{"formula": "orthorhombic AlBNb", "sg": "Cmcm, no. 63", "xc": "DFT (r2SCAN)", "abs(CQ) for Al [MHz]": 3.73, "highest-frequency Al NQR line [MHz]": 1.09, "main component Vzz of the EFG tensor at B [×10²¹ V/m²]": 0.50, "EFG asymmetry parameter η at the B site": 0.51, "abs(CQ) for B [MHz]": 0.495, "highest-frequency B NQR line [MHz]": 0.258}
{"formula": "triclinic C19H14ClCuN3O", "sg": "P-1, no. 2", "xc": "r2SCAN+rVV10", "abs(CQ) for O [MHz]": 6.98, "highest-frequency O NQR line [MHz]": 1.93, "main component Vzz of the EFG tensor at Cl [×10²¹ V/m²]": 9.63, "EFG asymmetry parameter η at the Cl site": 0.91, "abs(CQ) for Cl [MHz]": 19.0, "highest-frequency Cl NQR line [MHz]": 10.8}